Task: estimate the r2SCAN+U result for K2NiO2 (I4/mmm).
Answer: rms vibrational amplitude of potassium along a single axis at T = 298 K 0.130 Å, rms vibrational amplitude of nickel along a single axis at T = 298 K 0.120 Å and rms vibrational amplitude of oxygen along a single axis at T = 298 K 0.134 Å

Task: estimate the DFT-HSE06 result for Ru vacancy in RuSe2 (Pa-3) (remark: further charges may be stable).
Answer: (0/−1) level relative to the valence band maximum 0.70 eV, (0/−1) level's depth below the conduction band minimum 0.56 eV, (−1/−2) level relative to the valence band maximum 0.95 eV and (−1/−2) level's depth below the conduction band minimum 0.31 eV

Q: What does MACE-MPA-0 (machine-learned potential) give for K3CeSb2S8 (No. 14)?
A: The volume is 31.2 Å³/atom.

Q: What does DFT-r2SCAN give for V2Ru (No. 139)?
A: The shear modulus μ is 113 GPa and the Young modulus is 296 GPa.

Q: What does DFT-r2SCAN give for Sr2CaLaO4 (No. 10)?
A: The real permittivity ε′ at 633 nm is 0.14 and the imaginary permittivity ε″ at 633 nm is 0.52.

Task: estimate the optB88-vdW result for Nd2Te3 (No. 62) (remark: 4f levels left out).
Answer: computed band-gap energy 0.00 eV
In the lab, Nd2Te3 (phase not stated) shows a band gap of 0.8 eV.

Task: estimate the r2SCAN+rVV10 result for Ba3Cd2Sb4 (No. 12).
Answer: Sb 5p orbital occupancy per atom 4.5 and barycentre of the filled part of the Sb 5p band referenced to the Fermi energy -1.95 eV

Q: What does DFT-r2SCAN give for CrFe4Pt (F-43m) (remark: metallic, and in good metals electrons carry most of the heat)?
A: The Pugh's ratio B/G is 1.68, the speed of longitudinal sound waves is 5.37 km s⁻¹, the shear wave velocity is 3.09 km s⁻¹, the average acoustic velocity is 3.43 km s⁻¹, the Debye temperature θD is 436 K and the minimum lattice contribution to the thermal conductivity is 1.2 W m⁻¹ K⁻¹.

Task: estimate the DFT-r2SCAN result for PbYCuS3 (No. 62).
Answer: volume 21.8 Å³/atom

Q: What does r2SCAN+rVV10 give for Cs2SnI6 double perovskite?
A: The shear modulus μ is 7.4 GPa, the Young modulus is 18.8 GPa, the Poisson's ratio is 0.28, the D_calc is 4.86 g/cc, the B is 14.0 GPa and the universal elastic anisotropy (AU) is 0.87.

Q: What does r2SCAN with the coupling to phonons give for Hf3TiN4 (No. 166)?
A: The γ (r2SCAN) is 11.24 mJ/(mol K²).

Q: What does r2SCAN with HSE06 band edges give for a Pb dopant on a Bi site in CaBi2O4 (No. 12)?
A: The number of unpaired electrons per defect of charge +1 is 0.00, the number of unpaired electrons per defect of charge 0 is 1 and the number of unpaired electrons per defect of charge -1 is 0.00.

Task: estimate the DFT-HSE06 result for the (100) face of SrSe2F10 (No. 15) (F termination above F and Se, from the bulk band edges).
Answer: surface EA 2.66 eV

Task: estimate the DFT-r2SCAN result for TiAu3Zn5 (No. 193).
Answer: magnetization M 0.00 Bohr magnetons per atom

Task: estimate the r2SCAN+rVV10 result for amorphous arsenic-phosphorus-selenium (13 at.% As, 9 at.% P and 78 at.% Se) (remark: a learned potential made the glass).
Answer: material density 4.113 g/cc, Young modulus 12.809 GPa, mean number of nearest neighbours 2.227, mean bond length 2.365 Å and formation energy per atom 0.033 eV/atom

Q: What does DFT-r2SCAN give for LaCuSi3 (I4mm) (remark: without LO-TO splitting)?
A: The highest Γ-point phonon frequency is 352 cm⁻¹.

Task: estimate the DFT-r2SCAN result for Ba6Pt3Sb (No. 11).
Answer: ωp 1.38 eV, Fermi velocity vF (rms) 2.40 ×10⁵ m/s, ρ0 × λ 66.6 ×10⁻¹⁶ Ω m², minimum plasma energy ħω_p 1.06 eV, maximum plasma energy ħω_p 1.70 eV and resistivity scaling figure of merit ρλ for the best axis 45.1 ×10⁻¹⁶ Ω m²

Q: What does PET-OMAD-S+D3(BJ) (machine-learned potential) give for Sr3V2O8 (R-3m) (-2.4% biaxial strain in the (0001) plane)?
A: The E_strain is 7.338 meV/atom and the average in-plane stress (tensile positive) is -3.808 GPa.

Q: What does HSE06 + spin-orbit coupling give for GeSiSe3 (C2/m)?
A: The intrinsic conductivity normalised by the scattering time τ along the axis of highest σ at 900 K is 0.0014 ×10¹⁸ per Ω m s, the electrical conductivity divided by relaxation time (undoped, second-best conducting axis, 900 K) is 0.00033 ×10¹⁸ per Ω m s and the undoped electrical conductivity normalised by relaxation time τ (third principal axis, 900 K) is 6.2e-05 ×10¹⁸ per Ω m s.

Task: estimate the DFT-r2SCAN result for NiGe2 (No. 64).
Answer: R at λ = 450 nm 58 %, R at λ = 550 nm 58 %, R at λ = 633 nm 55 % and R at λ = 650 nm 55 %

Task: estimate the DFT-r2SCAN result for TaTe2 on SiGe(110).
Answer: interfacial energy γ 0.96 J m-2

Q: What does r2SCAN+U give for VOF (No. 62)?
A: The formation energy per atom is -2.81 eV/atom.

Task: estimate the PET-OMat-S (machine-learned potential) result for TaTiWMo (P4mm).
Answer: Voigt–Reuss–Hill shear modulus 28.80 GPa, E_VRH 82.35 GPa, elastic stiffness constant C11 266.4 GPa, elastic stiffness constant C12 159.6 GPa, elastic stiffness constant C13 160.3 GPa and elastic stiffness constant C33 264.2 GPa

Task: estimate the DFT-PBEsol result for InGa2P3 (No. 119).
Answer: lowest zone-center optical phonon frequency (negative if imaginary) 71.44 cm⁻¹, lattice thermal conductivity (κxx + κyy + κzz)/3 at 300 K 45.16 W m⁻¹ K⁻¹, phonon thermal conductivity κph in the plane normal to c at 300 K 51.09 W m⁻¹ K⁻¹ and average lattice thermal conductivity of the isotopically pure crystal at 300 K 47.22 W m⁻¹ K⁻¹

Q: What does DFT-r2SCAN give for the (110) surface of V2MoMn (Fm-3m) (4.2 Å film)?
A: The work function Φ is 4.45 eV.

Q: What does DFT-HSE06 give for Rb2NaCeBr6 (P21/c)?
A: The computed band-gap energy is 4.83 eV.

Q: What does r2SCAN+rVV10 give for Ni2Zr3S6 (No. 146)?
A: The shear modulus μ is 51 GPa and the Young modulus is 130 GPa.

Task: estimate the DFT (LDA) result for Ni2CuAl4 (No. 139).
Answer: volume 13.1 Å³/atom

Task: estimate the DFT-r2SCAN result for K3PuSi2O7 (No. 63).
Answer: energy above the convex hull 0.0 meV/atom, cohesion energy 5.52 eV/atom, D_calc 4.16 g/cc and ΔHf (incl. SOC) -2.816 eV/atom

Q: What does r2SCAN+U give for EuCu3Mn4O12 (No. 204)?
A: The Mn–O nearest-neighbor distance is 1.92 Å, the Cu–O nearest-neighbor distance is 1.95 Å and the Eu–O nearest-neighbor distance is 2.55 Å.

Task: estimate the r2SCAN+rVV10 result for Pb2Bi2Se2S3 (P-3m1).
Answer: 1L electron affinity 4.96 eV, monolayer thickness t (top to bottom atomic plane) 13.73 Å, strain ε of the layer when freed from the bulk -0.2 %, d_interlayer (bulk) 16.52 Å and shortest distance between atoms in adjacent layers 3.70 Å

Task: estimate the r2SCAN+rVV10 result for C7H7N3O2 (Pc).
Answer: H–N nearest-neighbor distance 1.01 Å, C–H nearest-neighbor distance 1.08 Å, O–N nearest-neighbor distance 1.24 Å, C–N nearest-neighbor distance 1.30 Å and nearest-neighbour C–C distance 1.37 Å